DFT results

When Sn4Sr3BaO12 in P4/mmm is calculated with MACE-MPA-0 (machine-learned potential), the unit-cell volume is 281.4 Å³ and the number of formula units Z is 1.

We ran DFT (PBEsol) on Ni3Ti in Pmmn and found that its cell volume is 90.83 Å³ and its number of formula units Z is 2.

When MgCd2ZnS4 in P3m1 is calculated with PET-MAD-S 1.6 (machine-learned potential), the unit cell volume is 185.6 Å³ and the number of formula units Z is 1.

When Sc8C2N2Se3S in C2/m is calculated with PET-OMAD-S (machine-learned potential), the cell volume is 483.5 Å³ and the number of atoms in the cell is 32.